ZrS2(0001) (P-3m1)/InGaSb2(112) (P-4m2) [zincblende (110)] interface by r²SCAN+rVV10 with HSE06 band edges -> valence band offset of the film with respect to the substrate -1.48 eV, conduction band offset of the film with respect to the substrate 0.08 eV
GeO2(100) (P4_2/mnm)/Cu2O(110) (Pn-3m) interface by r²SCAN+rVV10 with HSE06 band edges -> valence band offset of the film with respect to the substrate -2.86 eV, conduction band offset of the film with respect to the substrate -1.06 eV
GeO2(110) (P4_2/mnm)/BaTiO3(11-20) (R3m) interface by r²SCAN+rVV10 with HSE06 band edges -> valence band offset of the film with respect to the substrate -0.642 eV, conduction band offset of the film with respect to the substrate -0.559 eV
RbHoO2(10-14) (R-3m)/Sr2SnS4(100) (Ama2) interface by r²SCAN+rVV10 with HSE06 band edges (remark: 4f levels left out) -> valence band offset of the film with respect to the substrate 0.73 eV, conduction band offset of the film with respect to the substrate 2.21 eV
F-43m ZnS(110) on F-43m SiGe(110) by hybrid DFT (HSE06) (remark: not checked against measurements) -> valence band offset of the film with respect to the substrate -2.07 eV, conduction band offset of the film with respect to the substrate 0.31 eV
BaSrTi2O6(110) (I4mm) [perovskite (100)]/Cs2S3(010) (Cmc2_1) interface by r²SCAN+rVV10 with HSE06 band edges -> valence band offset of the film with respect to the substrate -1.63 eV, conduction band offset of the film with respect to the substrate -0.746 eV
BN(0001) (P6_3/mmc)/TeO3(0001) (R-3c) interface by r²SCAN+rVV10 with HSE06 band edges -> valence band offset of the film with respect to the substrate 2.78 eV, conduction band offset of the film with respect to the substrate 5.15 eV
ZnSe(110) (F-43m)/AlInP2(100) (P-4m2) [zincblende (110)] interface by hybrid DFT (HSE06) (remark: not checked against measurements) -> valence band offset of the film with respect to the substrate -0.42 eV, conduction band offset of the film with respect to the substrate -0.26 eV
C2/c Y2SiO5(11-1) on P-3m1 SrMg2Sb2(0001) by r²SCAN+rVV10 with HSE06 band edges -> valence band offset of the film with respect to the substrate -4.03 eV, conduction band offset of the film with respect to the substrate 1.24 eV
InGaAs2(100) (P-4m2) [zincblende (110)]/XeF3(010) (P2_1/c) interface by r²SCAN+rVV10 with HSE06 band edges -> valence band offset of the film with respect to the substrate 3.17 eV, conduction band offset of the film with respect to the substrate -0.51 eV
GeO2(110) (P4_2/mnm)/B6As(10-11) (R-3m) interface by r²SCAN+rVV10 with HSE06 band edges -> valence band offset of the film with respect to the substrate -1.59 eV, conduction band offset of the film with respect to the substrate -1.23 eV
CaBr2(100) (Pnnm)/BiSe2(10-1) (C2/m) interface by r²SCAN+rVV10 with HSE06 band edges -> valence band offset of the film with respect to the substrate -1.79 eV, conduction band offset of the film with respect to the substrate 3.15 eV
I-42d ZnSnP2(100) on F-43m ZnS(100), fit 2 by r²SCAN+rVV10 (remark: not checked against measurements) -> valence band offset of the film with respect to the substrate 1.41 eV, conduction band offset of the film with respect to the substrate -0.01 eV
Tb2O2Te(103) (I4/mmm)/BaSnO3(110) (Pm-3m) interface by r²SCAN+rVV10 with HSE06 band edges (remark: 4f levels left out) -> valence band offset of the film with respect to the substrate 2.51 eV, conduction band offset of the film with respect to the substrate 1.69 eV
NaF(100) (Fm-3m)/Ca4P2O(001) (I4/mmm) interface, fit 2 by r²SCAN+rVV10 with HSE06 band edges -> valence band offset of the film with respect to the substrate -5.69 eV, conduction band offset of the film with respect to the substrate 1.11 eV
SrBi2Ta2O9(100) (Cmc2_1)/FeS2(100) (Pa-3) interface by r²SCAN+rVV10 with HSE06 band edges -> valence band offset of the film with respect to the substrate -1.26 eV, conduction band offset of the film with respect to the substrate 0.24 eV